First-principles data

TcSe₃O₄ (No. 6); r2SCAN+rVV10; mean net atomic charge of Tc from Bader analysis 2.57 e; mean net atomic charge of Se from Bader analysis 0.28 e; mean net atomic charge of O from Bader analysis -0.85 e
HfNiZn2 (Cmcm); r²SCAN; DOS at EF 0.40 per eV per atom